Calculated properties

Formula, Space group, Method, DOS near E_F (about ±0.2 eV) [states/eV per atom]
W4CuGa, I422, r2SCAN meta-GGA, 0.499